First-principles data

LaAcTe (I4/mmm, no. 139) | r2SCAN+rVV10 | total spin moment: 0.00 μB per formula unit
ScVC₂ (P6₃/mmc, no. 194) | r2SCAN | magnetic moment per formula unit: 0.00 μB
MgIrB (P6₂22, no. 180) | r2SCAN | net magnetic moment: 0.00 μB/formula unit
Zr₃MnO (Pm3̄m, no. 221) | r2SCAN+rVV10 (remark: another spin order may be lower) | net magnetic moment: 2.8 μB per formula unit
AlSiS3 (Cmc21) | optB88-vdW | total magnetic moment: 0.00 μB/formula unit
InZrN (Pnma, no. 62) | r2SCAN | total magnetic moment: 0.00 μB per formula unit
Hf₂Fe₇ (C2/m, no. 12) | r2SCAN | magnetic moment per formula unit: 15.67 μB
H₄MnO₂Cl₂ (C2/m, no. 12) | PBE (remark: other calculations of this phase find no net moment) | total spin moment: 5.00 μB per formula unit
Cs2CrCl4 (Cmce) | r2SCAN+U+rVV10 (remark: the magnetic order is undecided) | magnetic moment per formula unit: 4.00 μB
RbBa₃V₂ReO₁₂ (P3̄m1, no. 164) | r2SCAN | net magnetic moment per f.u.: 0.00 μB
La₂Hf₄O₁₁ (R3̄c, no. 167) | r2SCANh | magnetic moment per formula unit: 0.00 μB
ZnFeGaO₄ (Imma, no. 74) | PBE+U | total spin moment: 0.00 μB per formula unit